First-principles data

Eliashberg theory (on r2SCAN's linear response, with PBEsol's spin-orbit correction) predicts that CaMg₄Au₂ in P4₂/mnm has a Sommerfeld coefficient γ in r2SCAN, with any correction for spin-orbit coupling of 8.13 mJ/(mol K²), a superconducting temperature by anisotropic Eliashberg theory in r2SCAN, with any correction for spin-orbit coupling of 0.0 K, an electron-phonon coupling λ of 0.31, a superconducting temperature by isotropic Eliashberg theory of 0.0 K, a product of λ and the phonons' mean square energy in r2SCAN, with any correction for spin-orbit coupling of 87 meV² and a logarithmic mean energy of the phonons that couple in r2SCAN, with any correction for spin-orbit coupling of 10.0 meV.
r²SCAN predicts that Y₄PdBi in P2₁/m has a calculated band gap with spin-orbit coupling of 0.00 eV.
r²SCAN predicts that Pd₆Cu₅Ag in Cmmm has a permittivity at 633 nm (ε1) of -9.1 and a permittivity at 633 nm (ε2) of 16.
r2SCAN with spin–orbit coupling gives mobile holes (h⁺) in Ba₂YGaTe₅ in Cmc2₁ (remark: The undoped crystal's own electrons and holes change the coefficient by 10 μV/K or more up to 10¹⁸ per cm³ at 600 K and up to 10¹⁹ at 900 K, and the second set's often at heavier doping and lower temperature too. Those values, of which some even have their sign reversed, hang on the gap, and on giving electrons and holes the same relaxation time. r2SCAN usually makes a gap too narrow. HSE06 gives these bands a gap of 0.82 eV) a highest power factor over relaxation time (300 K) of 4.1 ×10¹⁰ W/(m K² s), a highest power factor over relaxation time (600 K) of 11 ×10¹⁰ W/(m K² s) and a highest power factor over relaxation time (900 K) of 16 ×10¹⁰ W/(m K² s).
PET-OMAD-S+D3(BJ) (machine-learned potential) gives tetradymite-type Sb₂SeTe₂ (+6.75% shear, axes [11̄00] and [0001]) an energy relative to the unstrained cell of 11.79 meV/atom and a shear stress of 1.764 GPa.
LDA predicts that NaAgC₂N₂ in R3̄m has a hole mass (harmonic mean over directions) of 1.865 m_e.
r2SCAN+rVV10 shifted to the HSE06 gap predicts that Rb₂NbBr₂Cl₄ in I4/mmm has a refractive index at 589 nm (across c) of 1.75 and a refractive index at 589 nm (along c) of 1.60.
r2SCAN with spin–orbit coupling gives electron transport in GeS₂ in P4₂/nmc a Seebeck coefficient at 900 K (doping 1e+18 per cm³) of -538 μV/K, a Seebeck coefficient at 900 K (doping 1e+19 per cm³) of -349 μV/K, a Seebeck coefficient at 900 K (doping 1e+20 per cm³) of -217 μV/K and a Seebeck coefficient at 900 K (doping 1e+21 per cm³) of -130 μV/K.
r²SCAN gives a substitutional Sc impurity at the Al site adjacent to a substitutional C impurity at the N site in wurtzite AlN (remark: C_N–Sc_Al(+4) may not be converged) a transition level above valence band (+4/+3) of -0.26 eV.
r²SCAN predicts that Ag₂SiS₃ in Cc has an elastic constant (C44) of 14.1 GPa, an elastic constant (C55) of 12.0 GPa, an elastic constant (C66) of 9.7 GPa, an elastic constant (C15) of 7.5 GPa, an elastic constant (C25) of -6.6 GPa and an elastic constant (C35) of -1.5 GPa.
r2SCAN+rVV10 gives Y₆Si₂PTe₃ in C2/m a bulk modulus of 71 GPa.
r²SCAN predicts that Cu₂ZnGeSeS₂Te in Cm has a density of 5.215 g/cm³, a mean distance to the nearest neighbour of 2.346 Å, a lattice constant a of 7.911 Å, a lattice constant b of 7.754 Å, a lattice constant c of 6.802 Å and a β of the conventional cell of 125.1 °.